Q: What does r2SCAN give for WMoO6 in P21?
A: The volume of the conventional unit cell is 220.3 Å³ and the number of formula units Z is 2.

Task: estimate the SevenNet-l3i5 (machine-learned potential) result for Al4ZrHfO10 in Amm2.
Answer: unit cell volume 366.9 Å³ and number of formula units Z 2

Task: estimate the MEAM (force field) result for Ni1 Pd5 in #123.
Answer: conventional cell volume (6 atoms) 85.07 Å³ and volume per atom 14.18 Å³

Task: estimate the PBE result for boron nitride (BN) in #216.
Answer: cell volume V (Z = 4) 47.66 Å³ and volume per atom 5.957 Å³

Task: estimate the r2SCAN result for Au3 La1 Sn2 in #71.
Answer: unit cell volume (Z = 4) 564.2 Å³

Q: What does PBEsol give for Au4 In1 Sb1 in #146?
A: The conventional cell volume (hexagonal axes, Z = 3) is 353.9 Å³ and the volume per atom is 19.66 Å³.

Q: What does r2SCAN give for Ge1 Ni4 Si1 in #31?
A: The unit cell volume is 133.4 Å³ and the number of formula units Z is 2.

Q: What does r2SCAN give for Ba6 Pd1 Sr2 in #225?
A: The conventional cell volume is 2117 Å³ and the number of atoms in the cell is 36.

Task: estimate the r2SCANh result for In7SbSi8O28 in C2.
Answer: cell volume V 1055 Å³ and number of atoms in the cell 88

Q: What does HSE06 give for Li1 Lu8 Na7 S16 in #166?
A: The unit-cell volume (hexagonal axes) is 2073 Å³ and the number of formula units Z is 3.

Task: estimate the r2SCAN result for Ga1 K1 Mg2 in #216.
Answer: unit cell volume (16 atoms) 413.6 Å³

Q: What does PBEsol give for TaCo2Al in Fm-3m?
A: The volume of the conventional unit cell is 204.0 Å³ and the number of formula units Z is 4.

Task: estimate the r2SCAN result for As2 Ge2 Nb1 Zr1 in #99.
Answer: cell volume V (Z = 1) 107.6 Å³

Q: What does PBEsol give for NiTaNb2W4 in C2/m?
A: The volume of the conventional unit cell (16 atoms) is 251.8 Å³.

Q: What does PBEsol give for Ag3 Pt1 in #221?
A: The cell volume is 64.36 Å³ and the number of atoms in the cell is 4.

Task: estimate the MACE-MPA-0 (machine-learned potential) result for Hg4 S3 Se5 Zn4 in #1.
Answer: volume of the conventional unit cell 409.8 Å³ and number of atoms in the cell 16

Q: What does PBE give for TaNCl2 in Imm2?
A: The cell volume V (Z = 2) is 198.7 Å³.

Task: estimate the PBE result for Ba3InS4Cl in I4/mcm.
Answer: volume of the unit cell 1038 Å³ and number of formula units Z 4

Q: What does HSE06+D3 give for Br1 I2 La1 in #63?
A: The unit cell volume is 611.3 Å³, the number of formula units Z is 4 and the volume per atom is 38.21 Å³.

Q: What does MACE-MPA-0 (machine-learned potential) give for AuAg2Sn in Amm2?
A: The volume of the conventional unit cell is 312.8 Å³ and the number of formula units Z is 4.

Task: estimate the SevenNet-0+D3(BJ) (machine-learned potential) result for lithium indate (LiInO2) in #92.
Answer: volume of the unit cell 216.7 Å³ and number of atoms in the cell 16

Q: What does r2SCAN give for Ni5GaP in P4/mmm?
A: The cell volume (7 atoms) is 78.75 Å³.

Q: What does MACE-MPA-0 (machine-learned potential) give for TiIrGe in Pnma?
A: The conventional cell volume (Z = 4) is 186.0 Å³ and the volume per atom is 15.50 Å³.

Q: What does MACE-MPA-0 (machine-learned potential) give for Sb2RuFeO6 in C2/m?
A: The unit cell volume is 261.9 Å³ and the number of formula units Z is 2.